First-principles data

Calculations on LuSb3O6 (R-3) with r2SCANh yield a calculated band gap Eg of 3.62 eV.
Calculations on Ca3As2P (P-62m, No. 189) (uniaxially strained by +1.5% along [0001], zero transverse strain) with HSE06 hybrid DFT yield a calculated band gap Eg of 0.44 eV.
With GW (G0W0 from HSE06), we obtain for Cs4PI (C2/m, No. 12) a calculated band gap Eg of 0.74 eV.
Calculations on Ag3AuF6 (P2_1/c, No. 14) with HSE06 hybrid DFT yield a calculated band gap Eg of 2.15 eV.
With HSE06+D3, we obtain for CaMgBiBr (R-3m, No. 166) (with the lattice vectors of CaMgBiI) a calculated band gap Eg of 1.98 eV.
With HISS, we obtain for Mo3C2 (Cmcm, No. 63) a calculated band gap Eg of 0.00 eV. As measured, Mo3C2 (complex hexagonal, P63/mmc) has a band gap of 0 eV (a metal, no gap).
With HSE06 hybrid DFT, we obtain for La2FeGaO6 (P2_1/c, No. 14) a calculated band gap Eg of 3.44 eV.
With r2SCAN meta-GGA, we obtain for PbCd2NpO6 (R3, No. 146) a calculated band gap Eg of 1.97 eV.